DFT results

Crystal; Symmetry; Case; Functional; Result; experiment
AgInP2O7; P21/c; element: Ag; a learned potential, harmonic, on a structure that the potential relaxed and DFT didn't; "ω_upper/ω_lower of the lowest phonon gap (MLIP, 1 if none) 1.07; zero-point energy from a machine-learned potential 88.8 meV per atom; vibrational entropy at 298 K from a machine-learning potential 214 J/(mol K); centroid of the Ag partial VDOS from a machine-learned force field (MLFF) 74 cm-1; rms displacement of Ag along one axis at 298 K from a machine-learned potential 0.151 angstrom"; -
cubic Laves phase Au2Bi; -; at a pressure of 2 GPa; PET-OMAD-S (machine-learned potential); "frequency of the lowest Γ-point optical mode (negative values denote imaginary frequencies) 18.99 cm-1; orientation-averaged linear thermal expansion coefficient α_L(300 K) 13.92 ppm/K; macroscopic Grüneisen parameter at 300 K 2.730; isobaric heat capacity C_p at T = 300 K 76.35 J/(mol K); absolute entropy at 298.15 K 164.34 J/(mol K)"; -
rhombohedral KLuTe2; R-3m; -; r2SCAN+rVV10, harmonic; "lattice vibrational entropy (r2SCAN, T = 298 K) 179.2 J/(mol K); r2SCAN frequency of the softest cell-doubling mode (imaginary shown as negative) 29 cm-1; highest Γ-point phonon frequency without LO-TO splitting (r2SCAN) 150 cm-1; phonon DOS centroid (r2SCAN) 102 cm-1; zero-point vibrational energy (ZPVE) from the r2SCAN meta-GGA 18.9 meV per atom; first phonon band gap edge ratio from r2SCAN (upper/lower, 1 when there is no gap) 1"; -
HfNi2Si2; Fmmm; -; PBEsol; "orientation-averaged linear thermal expansion coefficient α_L(300 K) 8.592 ppm/K; macroscopic Grüneisen parameter at 300 K 1.780; isobaric heat capacity C_p at T = 300 K 111.55 J/(mol K); absolute entropy at 298.15 K 130.60 J/(mol K)"; -
InBP2; R3m; -; PBEsol; absolute entropy at 298.15 K 92.84 J/(mol K); -
cassiterite (SnO2); -; -; PET-OMAD-S (machine-learned potential); "orientation-averaged linear thermal expansion coefficient α_L(300 K) 4.042 ppm/K; macroscopic Grüneisen parameter at 300 K 0.842; isobaric heat capacity C_p at T = 300 K 56.88 J/(mol K); absolute entropy at 298.15 K 55.95 J/(mol K)"; linear thermal expansion coefficient = 4.19 10⁻⁶/K (tetragonal, 298 to 1273 K), Grüneisen parameter = 0.88, heat capacity = 53.2 J/(mol K) (298.15 K), standard entropy = 49 J/(mol K) (298 K)
η-Hf3N2; R-3m; -; PET-OMAD, quasi-harmonic to first order, at constant pressure (on a structure that the potential relaxed and DFT didn't); MLIP-predicted specific heat at constant pressure at 300 K 104.0 J/(mol K); -
YNi5H; P3m1; element: H; a learned potential, harmonic, on a structure that the potential relaxed and DFT didn't; "ω_upper/ω_lower of the lowest phonon gap (MLIP, 1 if none) 3.68; zero-point energy from a machine-learned potential 65.1 meV per atom; vibrational entropy at 298 K from a machine-learning potential 198.1 J/(mol K); centroid of the H partial VDOS from a machine-learned force field (MLFF) 1397 cm-1; rms displacement of H along one axis at 298 K from a machine-learned potential 0.134 angstrom"; -